Calculated properties

## wurtzite BeO [P63mc], +3.6% axial strain along [1-100] at fixed cross-section
HSE06+BSE results
Eb^exc of the direct-exciton ground state: 0.637 eV
lowest optically allowed excitonic transition energy: 8.449 eV
refractive index at 589 nm including excitonic effects: 1.796
measured: unstrained BeO (hexagonal, P63mc): refractive index 1.72 (at 589 nm); unstrained BeO (wurtzite, P63mc): exciton binding energy 175 meV

## r-BN
HSE06+BSE results
Eb^exc of the direct-exciton ground state: 0.832 eV
lowest optically allowed excitonic transition energy: 5.196 eV
refractive index at 589 nm including excitonic effects: 2.204
measured: BN (hexagonal, P63/mmc): exciton binding energy 150 meV (approximate); BN (zincblende, F-43m): refractive index 2.117 (nominally at 540-590 nm)

## CsSrGaCl6 [P312]
HSE06+BSE results
Eb^exc of the direct-exciton ground state: 1.990 eV
lowest optically allowed excitonic transition energy: 3.685 eV
refractive index at 589 nm including excitonic effects: 1.757

## CH4N2Te [P21212]
HSE06+BSE results
Eb^exc of the direct-exciton ground state: 0.899 eV